DFT results

YNiAl in P-62m; r2SCAN, for the best-conducting or the mean polarisation; energy of the lowest plasmon for the best-conducting or the mean polarisation 14.83 eV
monoclinic CuAlS$_2$ in Cm; HSE06+D3; calculated band gap 2.31 eV; vs observed: CuAlS2 (chalcopyrite, I-42d): band gap = 3.49 eV
B2AsSb in P-4m2, +1% biaxial strain in the (100) plane; rev-vdW-DF2; energy relative to the unstrained cell 2.782 meV/atom; mean in-plane stress, positive in tension 2.776 GPa
UN2 in Pnma; r2SCAN; shear modulus 93 GPa; Young's modulus 241 GPa